At the EAM (force field) level, Ni$_{4}$PdTi [F$\bar{4}$3m, No. 216] shows a unit cell volume of 305.2 Å³ and a number of formula units Z of 4. According to LDA, BaCdFP [P4/nmm, No. 129] has a volume of the conventional unit cell of 166.6 Å³ and a number of atoms in the cell of 8. At the r²SCANh+SOC level, Hg$_{5}$Se$_{4}$Te [R3m, No. 160] shows a unit cell volume (hexagonal axes) of 902.3 Å³ and a number of formula units Z of 3. At the SCAN level, Al$_{2}$Ga [P$\bar{3}$m1, No. 164] shows a unit-cell volume of 49.14 Å³, a number of atoms in the cell of 3 and a volume per atom of 16.38 Å³. At the r²SCAN level, Al$_{3}$NO$_{3}$ [R$\bar{3}$m, No. 166] shows a cell volume V (hexagonal axes) of 381.4 Å³ and a number of atoms in the cell of 42. According to GFN1-xTB (tight binding), CGeSi$_{5}$Sn [Pmm2, No. 25] has a unit cell volume (Z = 1) of 162.2 Å³. According to r²SCAN, L12 AgAu$_{3}$ has a unit-cell volume of 69.76 Å³ and a number of atoms in the cell of 4. According to r²SCAN, HfO$_{4}$Ta [I4$_{1}$md, No. 109] has a cell volume (Z = 4) of 292.2 Å³. At the r²SCAN level, CuTa$_{5}$ [Cmmm, No. 65] shows a unit cell volume (12 atoms) of 205.2 Å³. At the r²SCAN level, C$_{3}$HfNb$_{3}$ [Pm$\bar{3}$m, No. 221] shows a volume of the unit cell (Z = 1) of 90.79 Å³ and a volume per atom of 12.97 Å³. At the r²SCAN level, BiGa$_{3}$ [P4mm, No. 99] shows a conventional cell volume (Z = 1) of 90.56 Å³. At the r²SCAN level, AgPdY$_{4}$ [F$\bar{4}$3m, No. 216] shows a cell volume (Z = 16) of 2504 Å³. At the r²SCAN+rVV10 level, TbB4 [P4/mbm] shows a unit cell volume (20 atoms) of 202.6 Å³ and a volume per atom of 10.13 Å³. At the HSE06 level, La$_{2}$Pd$_{3}$ [Immm, No. 71] shows a unit-cell volume of 226.4 Å³ and a number of atoms in the cell of 10. At the GFN1-xTB (tight binding) level, Ga$_{5}$In$_{2}$P$_{7}$ [R3m, No. 160] shows a cell volume V (hexagonal axes, 42 atoms) of 977.4 Å³ and a volume per atom of 23.27 Å³. At the EAM (force field) level, AlCu$_{2}$Ni [R$\bar{3}$m, No. 166] shows a unit-cell volume (hexagonal axes, 12 atoms) of 153.2 Å³.